[r2SCAN+rVV10] La2AgGeSe5 [Cmc21]: E_hull = 94 meV/atom, cohesive energy E_c = 4.62 eV atom⁻¹, electronic DOS g(E_F) = 0.05 per eV per atom, band-structure Sommerfeld coefficient γ_band = 1.08 mJ/(mol K²), density ρ = 6.31 g/cm3
[DFT (r2SCAN)] Pd5Au6Bi [Immm]: E_hull = 46 meV/atom, cohesive energy E_c = 3.71 eV atom⁻¹, electronic DOS g(E_F) = 0.31 per eV per atom, band-structure Sommerfeld coefficient γ_band = 8.8 mJ/(mol K²), density ρ = 15.52 g/cm3, spin-orbit-corrected formation energy per atom = -0.082 eV atom⁻¹
[r2SCAN+rVV10] Ca6SiBi2 [P-62m]: E_hull = 57 meV/atom, cohesive energy E_c = 3.33 eV atom⁻¹, electronic DOS g(E_F) = 0.55 per eV per atom, band-structure Sommerfeld coefficient γ_band = 11.70 mJ/(mol K²), density ρ = 4.12 g/cm3, spin-orbit-corrected formation energy per atom = -0.738 eV atom⁻¹
[DFT (r2SCAN)] Ti3Ni3N [Fd-3m]: E_hull = 33 meV/atom, cohesive energy E_c = 5.55 eV atom⁻¹, electronic DOS g(E_F) = 0.59 per eV per atom, band-structure Sommerfeld coefficient γ_band = 9.66 mJ/(mol K²), density ρ = 6.74 g/cm3
[DFT (r2SCAN)] SrAu2ZnSi [I-4m2]: E_hull = 41 meV/atom, cohesive energy E_c = 3.48 eV atom⁻¹, electronic DOS g(E_F) = 0.33 per eV per atom, band-structure Sommerfeld coefficient γ_band = 3.90 mJ/(mol K²), density ρ = 9.15 g/cm3, spin-orbit-corrected formation energy per atom = -0.544 eV atom⁻¹
[DFT (r2SCAN)] TaNbCrFe [P4mm]: E_hull = 95 meV/atom, cohesive energy E_c = 5.59 eV atom⁻¹, electronic DOS g(E_F) = 0.67 per eV per atom, band-structure Sommerfeld coefficient γ_band = 6.28 mJ/(mol K²), density ρ = 10.88 g/cm3, spin-orbit-corrected formation energy per atom = 0.042 eV atom⁻¹
[DFT (r2SCAN)] ScMoB4 [P6/mmm]: E_hull = 74 meV/atom, cohesive energy E_c = 6.44 eV atom⁻¹, electronic DOS g(E_F) = 0.31 per eV per atom, band-structure Sommerfeld coefficient γ_band = 4.32 mJ/(mol K²), density ρ = 5.54 g/cm3
[DFT (r2SCAN)] VMo2B2 [Cmmm]: E_hull = 74 meV/atom, cohesive energy E_c = 6.21 eV atom⁻¹, electronic DOS g(E_F) = 0.42 per eV per atom, band-structure Sommerfeld coefficient γ_band = 4.95 mJ/(mol K²), density ρ = 8.06 g/cm3
[DFT (r2SCAN)] ZrTi2ZnC [P4/mmm]: E_hull = 55 meV/atom, cohesive energy E_c = 5.35 eV atom⁻¹, electronic DOS g(E_F) = 0.43 per eV per atom, band-structure Sommerfeld coefficient γ_band = 5.10 mJ/(mol K²), density ρ = 5.61 g/cm3
[DFT (r2SCAN)] SrAg5Al2 [Immm]: E_hull = 96 meV/atom, cohesive energy E_c = 3.04 eV atom⁻¹, electronic DOS g(E_F) = 0.41 per eV per atom, band-structure Sommerfeld coefficient γ_band = 7.76 mJ/(mol K²), density ρ = 6.87 g/cm3
[r2SCAN+rVV10] SrRhSn [P4/nmm]: E_hull = 17 meV/atom, cohesive energy E_c = 4.43 eV atom⁻¹, electronic DOS g(E_F) = 0.66 per eV per atom, band-structure Sommerfeld coefficient γ_band = 4.65 mJ/(mol K²), density ρ = 6.74 g/cm3, spin-orbit-corrected formation energy per atom = -0.681 eV atom⁻¹
[DFT (r2SCAN)] Bi2Nb3S6 [P63/mcm]: E_hull = 0.0 meV/atom, cohesive energy E_c = 4.84 eV atom⁻¹, electronic DOS g(E_F) = 0.34 per eV per atom, band-structure Sommerfeld coefficient γ_band = 8.8 mJ/(mol K²), density ρ = 5.87 g/cm3, spin-orbit-corrected formation energy per atom = -1.062 eV atom⁻¹
[DFT (r2SCAN)] Zr4IrPd3 [Pm]: E_hull = 0.0 meV/atom, cohesive energy E_c = 6.05 eV atom⁻¹, electronic DOS g(E_F) = 0.70 per eV per atom, band-structure Sommerfeld coefficient γ_band = 13.20 mJ/(mol K²), density ρ = 9.64 g/cm3, spin-orbit-corrected formation energy per atom = -0.775 eV atom⁻¹
[DFT (r2SCAN)] Li2Mg6Pd [P-3m1]: E_hull = 20 meV/atom, cohesive energy E_c = 2.15 eV atom⁻¹, electronic DOS g(E_F) = 0.32 per eV per atom, band-structure Sommerfeld coefficient γ_band = 6.75 mJ/(mol K²), density ρ = 2.55 g/cm3
[DFT (r2SCAN)] ScZr4Ni5Sn5 [R3m]: E_hull = 5 meV/atom, cohesive energy E_c = 5.15 eV atom⁻¹, electronic DOS g(E_F) = 0.30 per eV per atom, band-structure Sommerfeld coefficient γ_band = 10.8 mJ/(mol K²), density ρ = 7.52 g/cm3, spin-orbit-corrected formation energy per atom = -0.728 eV atom⁻¹
[r2SCAN+rVV10] Bi (bismuth) [Pnma]: E_hull = 50 meV/atom, cohesive energy E_c = 2.50 eV atom⁻¹, electronic DOS g(E_F) = 0.27 per eV per atom, band-structure Sommerfeld coefficient γ_band = 0.64 mJ/(mol K²), density ρ = 10.01 g/cm3, spin-orbit-corrected formation energy per atom = 0.058 eV atom⁻¹ [lab value: Bi (R-3m): cohesive energy 207 kJ/mol (atomisation energy), Sommerfeld coefficient 0.008 mJ/(mol K²); Bi (native bismuth, R-3m): density 9.8 g/cm³]